Calculated properties

ZnS (F-43m), He migration by the interstitial mechanism, zinc-blende, charge 0 by r2SCAN -> 3D migration barrier 0.71 eV
α-quartz germanium(IV) oxide, F–vacancy pair moving on the O sublattice, +1 charge state by r2SCAN (remark: this method missed its lab check) -> 3D migration barrier 3.37 eV